Computed values

Task: estimate the GFN1-xTB (tight binding) result for CSi9 [Imm2].
Answer: unit cell volume (Z = 2) 388.1 Å³

Q: What does rev-vdW-DF2 give for the lithium tin bromide LiSnBr3 [P21/m, no. 11]?
A: The unit cell volume is 310.6 Å³ and the number of atoms in the cell is 10.

Task: estimate the GGA-PBEsol result for the tantalum oxide Ta2O5 [I4/mmm, no. 139].
Answer: unit cell volume 264.4 Å³ and number of formula units Z 2

Q: What does AM05 give for the barium nitride BaN2 [C2/c, no. 15]?
A: The unit cell volume is 216.2 Å³, the number of atoms in the cell is 12 and the volume per atom is 18.01 Å³.